First-principles data

Formula & Symmetry & Case & Method & Remark & Result \\
\hline
LiNbO3-type MgSnO$_3$ & - & N$_{O}$ center, in the growth limit that most favours this defect & r²SCAN with HSE06 band edges & - & formation energy (charge +3, Fermi level at VBM) -0.59 eV; formation energy (charge 0, Fermi level at VBM) 3.27 eV; formation energy (charge -1, Fermi level at VBM) 6.10 eV \\
Bi2ZnZrO6 & R3 & O vacancy, site 9b at 0.1 0.73 0.28, in the growth that favours it most & r²SCAN with HSE06 band edges & further charges may be stable & formation energy (charge +2, Fermi level at VBM) -3.24 eV; formation energy (charge +1, Fermi level at VBM) -0.29 eV; formation energy (charge 0, Fermi level at VBM) 2.20 eV \\